Simulation summary

| Crystal | Symmetry | Theory | Result |
|---|---|---|---|
| Ba<sub>2</sub>Lu<sub>2</sub>O<sub>5</sub> | P4/mmm, No. 123 | r²SCAN | conventional cell volume (Z = 1) 154.5 Å³ |
| Li<sub>2</sub>InAlS<sub>2</sub>Se<sub>2</sub> | P1, No. 1 | HISS | unit-cell volume 181.0 Å³; number of formula units Z 1 |
| WNbSe<sub>4</sub> | P-3m1, No. 164 | PBE+D3(BJ) | cell volume V (Z = 2) 246.0 Å³; volume per atom 20.50 Å³ |
| Ti<sub>3</sub>Au<sub>4</sub>C<sub>2</sub> | P6<sub>3</sub>/mmc, No. 194 | r²SCAN | cell volume (Z = 2) 265.0 Å³ |
| CoPdNi<sub>2</sub> | Pmm2, No. 25 | EAM (force field) | volume of the conventional unit cell 48.62 Å³; number of formula units Z 1; volume per atom 12.15 Å³ |
| MnCu<sub>2</sub>Zn | P4/mmm, No. 123 | r²SCAN | unit cell volume 51.40 Å³; number of formula units Z 1 |
| Ba<sub>3</sub>PbO<sub>5</sub> | P-43m, No. 215 | HSE06 | unit cell volume (Z = 1) 190.6 Å³ |
| KTlO | C2/m | vdW-DF | unit cell volume 308.9 Å³; number of formula units Z 4; volume per atom 25.74 Å³ |
| Hf<sub>2</sub>ZrGeO<sub>8</sub> | Amm2, No. 38 | PBEsol | unit cell volume 259.8 Å³; number of atoms in the cell 24 |
| LiScGaZr2N5 | P3m1 | r²SCAN | unit cell volume 117.5 Å³; number of formula units Z 1 |
| Ti<sub>3</sub>NbMn<sub>8</sub> | P3m1, No. 156 | r²SCAN | unit cell volume (12 atoms) 172.2 Å³; volume per atom 14.35 Å³ |
| ScV<sub>2</sub>O<sub>6</sub> | P2<sub>1</sub>, No. 4 | r2SCAN+U | conventional cell volume 191.5 Å³; number of formula units Z 2 |
| NbS2 | P63/mmc | rVV10 | unit cell volume 236.6 Å³; number of atoms in the cell 12; volume per atom 19.72 Å³ |
| PtSe<sub>2</sub>Br<sub>6</sub> | P-1, No. 2 | vdW-DF3-opt2 | unit cell volume (Z = 1) 273.5 Å³ |
| MoSi<sub>2</sub> | Fm-3m, No. 225 | PBE | unit-cell volume 200.8 Å³; number of formula units Z 4 |
| Y2Ni3SbCl | R3m | PBEsol | unit cell volume (hexagonal axes, 21 atoms) 377.4 Å³ |
| Pt<sub>3</sub>Pd<sub>3</sub>Ag<sub>3</sub>CdIn<sub>2</sub> | Cmm2, No. 35 | HSE06 | conventional cell volume (Z = 2) 402.0 Å³; volume per atom 16.75 Å³ |
| BaAl<sub>4</sub> | I4/mmm, No. 139 | LDA | volume of the conventional unit cell (10 atoms) 224.4 Å³; volume per atom 22.44 Å³ |
| CsK<sub>2</sub>BiF<sub>6</sub> | R3, No. 146 | PBEsol | unit cell volume (hexagonal axes, 30 atoms) 654.1 Å³; volume per atom 21.80 Å³ |
| Co<sub>3</sub>OF<sub>5</sub> | Amm2, No. 38 | r2SCAN+U | cell volume V (36 atoms) 405.7 Å³; volume per atom 11.27 Å³ |
| PbZnSSe | Amm2, No. 38 | LDA | unit-cell volume 174.5 Å³; number of formula units Z 2 |
| SrScS<sub>2</sub> | R-3m, No. 166 | r²SCAN | volume of the conventional unit cell (hexagonal axes) 261.4 Å³; number of formula units Z 3 |
| Y<sub>2</sub>PBr<sub>2</sub>Cl | P4/mmm, No. 123 | PBEsol | cell volume 165.7 Å³; number of formula units Z 1 |
| C<sub>12</sub>H<sub>24</sub>Br<sub>2</sub>FeN<sub>24</sub>O<sub>6</sub> | P-1, No. 2 | r2SCAN+rVV10 | cell volume V 679.0 Å³; number of formula units Z 1 |